diamond-cubic Ge (space group Fd3̄m, No. 227), Mg_{Ge} by r2SCAN with HSE06 band edges (remark: further charges may be stable) => E(-1/0) - E_VBM 0.14 eV, E_CBM - E(-1/0) 0.62 eV, E(-2/-1) - E_VBM 0.32 eV, E_CBM - E(-2/-1) 0.45 eV; vs lab value: Ge (Fd-3m): defect level above the valence band 35.83 meV (for Mg, neutral acceptor, ground state, derived from excitation line positions, infrared excitation spectrum), defect level above the valence band 35.85 meV (for Mg, neutral double acceptor, optical absorption and/or photoconductivity)
beta-Si₃N₄, Oᵢ-V_{Si} pair by hybrid DFT (HSE06) (remark: v_Si–O_i(0) can rearrange into a lower defect; v_Si–O_i(-1) can rearrange into a lower defect; v_Si–O_i can rearrange into a lower defect) => E(-1/0) - E_VBM 1.43 eV, E_CBM - E(-1/0) 4.35 eV
Cu2CdSiSe4 (space group Pmn21), Cr on Cu's site by r2SCAN with HSE06 band edges => E(0/+1) - E_VBM 0.81 eV, E_CBM - E(0/+1) 0.76 eV
orthorhombic LaScO₃ (space group Pnma, No. 62), Laᵢ by hybrid DFT (HSE06) => E(+2/+3) - E_VBM 4.23 eV, E_CBM - E(+2/+3) 1.62 eV, E(+1/+2) - E_VBM 4.71 eV, E_CBM - E(+1/+2) 1.14 eV, E(-1/+1) - E_VBM 4.79 eV, E_CBM - E(-1/+1) 1.06 eV